Computed values

Task: estimate the DFT-r2SCAN result for fct FePt.
Answer: a-axis thermal pressure coefficient at 300 K 8.2 MPa/K, thermal pressure coefficient along the b axis at 300 K 8.2 MPa/K and c-axis thermal pressure coefficient at 300 K 5.7 MPa/K

Q: What does DFT-r2SCAN give for calcite-type InBO<sub>3</sub>?
A: The a-axis thermal pressure coefficient at 300 K is 2.0 MPa/K, the thermal pressure coefficient along the b axis at 300 K is 2.0 MPa/K and the c-axis thermal pressure coefficient at 300 K is 2.7 MPa/K.

Q: What does DFT-r2SCAN give for IrAl3 (space group P63/mmc)?
A: The a-axis thermal pressure coefficient at 300 K is 4.5 MPa/K, the thermal pressure coefficient along the b axis at 300 K is 4.5 MPa/K and the c-axis thermal pressure coefficient at 300 K is 3.5 MPa/K.

Q: What does DFT-r2SCAN give for Pt<sub>2</sub>Si (space group I4/mmm)?
A: The a-axis thermal pressure coefficient at 300 K is 5.3 MPa/K, the thermal pressure coefficient along the b axis at 300 K is 5.3 MPa/K and the c-axis thermal pressure coefficient at 300 K is 5.5 MPa/K.

Task: estimate the r2SCAN+rVV10 result for SnS<sub>2</sub> (space group R-3m).
Answer: a-axis thermal pressure coefficient at 300 K 1.6 MPa/K, thermal pressure coefficient along the b axis at 300 K 1.6 MPa/K and c-axis thermal pressure coefficient at 300 K 0.64 MPa/K

Task: estimate the DFT-r2SCAN result for SrAgAs (space group P6<sub>3</sub>/mmc).
Answer: a-axis thermal pressure coefficient at 300 K 2.9 MPa/K, thermal pressure coefficient along the b axis at 300 K 2.9 MPa/K and c-axis thermal pressure coefficient at 300 K 2.0 MPa/K

Q: What does DFT-r2SCAN give for FeB-type YPt?
A: The a-axis thermal pressure coefficient at 300 K is 2.9 MPa/K, the thermal pressure coefficient along the b axis at 300 K is 3.3 MPa/K and the c-axis thermal pressure coefficient at 300 K is 3.8 MPa/K.